MACE-MPA-0 (machine-learned potential) gives IrRuO4 (space group No. 109) a unit cell volume of 264.4 Å³ and a number of formula units Z of 4.

r2SCAN+rVV10 predicts that LiIn2PS2 (space group I-4m2) has a unit cell volume of 281.0 Å³ and a number of formula units Z of 2.